Computed values

SrAlSiN₃ (#9), gap: HSE06, wavelength: 589, thickness: 500; r²SCAN with independent particles and HSE06's gap, where absorption reaches 1 per μm (remark: by direct transitions alone, 0.60 eV above the indirect gap); threshold energy hν for an absorption coefficient of 1 per micron: 5.20 eV
Na2CdS2 (P3m1), gap: HSE06, wavelength: 589, thickness: 500; r²SCAN with independent particles and HSE06's gap, where absorption reaches 1 per μm; threshold energy hν for an absorption coefficient of 1 per micron: 2.12 eV
ScAl(BO₃)₂ (#148); r²SCAN with independent particles and HSE06's gap, where absorption reaches 1 per μm (remark: by direct transitions alone, 0.32 eV above the indirect gap); threshold energy hν for an absorption coefficient of 1 per micron: 6.78 eV
tetragonal rutile SnO₂, gap: G0W0, wavelength: 589, thickness: 500; r²SCAN with independent particles and G0W0's gap, where absorption reaches 1 per μm (remark: 0.78 eV above the gap); threshold energy hν for an absorption coefficient of 1 per micron: 4.09 eV
Na₃MoO₃F₃ (#146); r²SCAN with independent particles and HSE06's gap, where absorption reaches 1 per μm (remark: by direct transitions alone, 0.16 eV above the indirect gap); threshold energy hν for an absorption coefficient of 1 per micron: 5.75 eV